DFT results

monoclinic Bi<sub>3</sub>O<sub>7</sub>W in #5; r2SCAN+U; D<sub>calc</sub> 9.38 g/cm3